Calculated properties

MgTa₂S₄ (Pnnm) by SOGGA -> hole effective mass m_h* harmonically averaged over directions 0.565 m0
SrRhO₆Br (P312) by EV93 -> hole effective mass m_h* harmonically averaged over directions 2.061 m0
C₆H₁₂Se₂ (P1̄), at 1.5 GPa by HSE06+D3 (remark: doubtful) -> hole effective mass m_h* harmonically averaged over directions 3.669 m0
Ag₂HgSiSTe₃ (Cm) by GGA-PBEsol -> hole effective mass m_h* harmonically averaged over directions 0.149 m0, polycrystalline shear modulus in the Voigt-Reuss-Hill approximation 11.44 GPa, VRH Young's modulus 30.83 GPa, Voigt-Reuss-Hill Poisson ratio ν_VRH 0.347, longitudinal wave speed c_L in a polycrystal 2.775 km/s
BeCN2 (I-42d) by r2SCAN meta-GGA -> hole effective mass m_h* harmonically averaged over directions 1.759 m0
ordered CdPbSe₀.₅Te₁.₅ (P3m1) by BEEF-vdW -> hole effective mass m_h* harmonically averaged over directions 1.008 m0
ordered Na₀.₂₅Li₀.₇₅TaO₃ (Im3̄) by GGA-PBEsol (remark: doubtful) -> hole effective mass m_h* harmonically averaged over directions 2.141 m0
MgCoSn₂O₆ (R3) by HSE06 hybrid DFT (remark: doubtful) -> hole effective mass m_h* harmonically averaged over directions 5.724 m0